HSE06 hybrid DFT gives Ta2Si (I4/mcm) (+0.8% uniaxial strain along [110]) a computed band gap of 0.00 eV. Measurements on unstrained Ta2Si (I4/mcm) find a band gap of 0 eV (metallic, no gap). r²SCAN+rVV10 gives C₃H₅N₄NaO₆ (P2₁/c, no. 14) a bulk over shear modulus of 2.32, a longitudinal sound speed of 4.11 km/s, a transverse sound speed of 2.15 km/s, a mean sound speed of 2.40 km/s, a Debye temperature of 336 K and a minimum lattice thermal conductivity of 1.0 W/(m K). r²SCAN with HSE06 band edges predicts that α-Ga₂O₃(0001) covered by HfNi₂Si₂ (remark: this method failed its lab check) has an electron barrier of 0.08 eV and a hole barrier of 4.55 eV. r²SCAN+rVV10 gives C₁₅H₆BrNO₃ (P1̄, no. 2) an energy above hull of 308 meV/atom, a cohesive energy of 5.67 eV/atom and a density of 1.87 g/cm³. r²SCAN+U gives NiZnMgF₆ (P3̄1c, no. 163) (at 300 K) a frequency below which heat is carried (50%) of 71 cm-1 and a frequency below which heat is carried (90%) of 190 cm-1. SevenNet-0 (machine-learned potential) predicts that Zr2RuNiBi2 (I-42d) has an elastic constant C44 of 14.94 GPa, a Poisson's ratio (Hill average) of 0.415, a longitudinal speed of sound in a polycrystal of 3.817 km/s, a transverse speed of sound in a polycrystal of 1.451 km/s and an elastic Debye temperature of 175.6 K. r2SCAN meta-GGA gives Ga₂ZnCu₄Ti (P4/mmm, no. 123) an absorption of a small sphere in water (400 to 700 nm) of 13 μm²/μm³ and an absorption of a small sphere in water (700 to 1350 nm) of 4.4 μm²/μm³. r2SCAN meta-GGA predicts that AgAlS2 (P3m1) has a lowest optical phonon at the zone centre (negative if imaginary) of 34.47 cm⁻¹. rev-vdW-DF2 gives the point defect Seᵢ⁰ in Pt₂Se₃ (C2/m, no. 12) (30-atom cell, Se-rich) a formation energy of 2.38 eV. r2SCAN meta-GGA gives Sn₃Zn₄CuP₁₆O₄₈ (P1, no. 1) a density of 3.44 g/cm³, an energy above competing phases of 71 meV/atom and a cohesive energy of 5.02 eV/atom. r²SCAN + SOC predicts that In₆Se₇ (P2₁/m, no. 11) (remark: The undoped crystal's own electrons and holes change the coefficient by 10 μV/K or more up to 10¹⁹ per cm³ at 300 K, up to 10¹⁹ at 600 K and up to 10²⁰ at 900 K, and the second set's often at heavier doping and lower temperature too. Those values, of which some even have their sign reversed, hang on the gap, and on giving electrons and holes the same relaxation time. r2SCAN usually makes a gap too narrow. HSE06 gives these bands a gap of 0.30 eV) has a undoped conductivity over relaxation time (third, 300 K) of 0.17 ×10¹⁸ per Ω m s, a undoped conductivity over relaxation time (third, 600 K) of 0.81 ×10¹⁸ per Ω m s and a undoped conductivity over relaxation time (third, 900 K) of 1.8 ×10¹⁸ per Ω m s. DFT (PBEsol) gives Rh3CuNi4 (P4/mmm) (on the lattice of Rh3CuAl4) a lowest optical phonon at the zone centre (negative if imaginary) of 80.76 cm⁻¹. r2SCAN meta-GGA gives IrMgPb₂O₆ (P2₁/c, no. 14) a computed band gap of 0.00 eV. HSE06 hybrid DFT predicts that MgAs₂F₁₂ (P1̄, no. 2) has a computed layer band gap of 7.93 eV. r²SCAN+rVV10 predicts that recoil-free γ-ray resonance absorption by tin-119 in SnIn₃Se₆ (P2₁/m, no. 11) has an isomer shift against CaSnO3 or SnO2 (Sn) of 2.67 mm/s, a quadrupole splitting (Sn) of -0.16 mm/s, a field gradient Vzz (Sn) of 1.93 ×10²¹ V/m² and a field gradient's asymmetry (Sn) of 0.29. r²SCAN + SOC predicts that HgO₂ (C2/m, no. 12) has a valence spin splitting of 0.00 meV, a valence spin splitting coefficient α of 0.00 eV Å, a conduction spin splitting of 0.00 meV and a conduction spin splitting coefficient α of 0.00 eV Å. r²SCAN+rVV10 shifted to the HSE06 gap predicts that GaSiTe₃ (C2/m, no. 12) has a refractive index at long wavelengths of 3.19, an electronic permittivity of 10.2, a refractive index at 589 nm of 3.72, a birefringence at long wavelengths of 0.356, a birefringence at 589 nm of 0.579 and an onset of direct absorption at 1 per μm of 1.58 eV. r2SCAN meta-GGA predicts that PdMg₂Si₂ (P4/mbm, no. 127) (remark: metallic, and in good metals electrons carry most of the heat) has a bulk over shear modulus of 3.57, a longitudinal sound speed of 5.66 km/s, a transverse sound speed of 2.56 km/s, a mean sound speed of 2.88 km/s, a Debye temperature of 336 K and a minimum lattice thermal conductivity of 0.92 W/(m K). r2SCAN meta-GGA gives Hf₃Si (Pm3̄n, no. 223) a states at the Fermi level per eV per atom of its element (Hf 5d) of 1.21 and a states at the Fermi level per eV per atom of its element (Si 3p) of 0.26. r2SCAN meta-GGA gives ReLi₅O₆ (C2/m, no. 12) (remark: without LO-TO splitting) a highest zone-center phonon of 814 cm⁻¹. anisotropic Eliashberg theory in r²SCAN gives ZnZr₂C (Cmcm, no. 63) a superconducting temperature by anisotropic Eliashberg theory in r2SCAN, with any correction for spin-orbit coupling of 0.0 K. r2SCAN meta-GGA gives EuTl₂P₄O₁₂ (I4̄, no. 82) an electron mass (in the ab plane) of 3.6 m_e and an electron mass (along c) of 0.77 m_e. r²SCAN and PBEsol+U gives stannite-type FeCu₂GeS₄ a static dielectric constant of 11.7. r²SCAN+rVV10 predicts that CClF₃ (Cmc2₁, no. 36) (at 4 GPa) has a computed smallest direct gap of 7.497 eV.